Calculations on orthorhombic NaCuHfSeS2 (space group Cmcm, #63) with r²SCAN yield a calculated bandgap energy of 0.70 eV.

Calculations on HfMo2Mn9 (space group Cm) with r²SCAN yield an elastic tensor component C11 of 223 GPa, an elastic tensor component C12 of 26.8 GPa, an elastic tensor component C13 of 50.3 GPa, an elastic tensor component C22 of 184 GPa, an elastic tensor component C23 of 17.1 GPa and an elastic tensor component C33 of 222 GPa.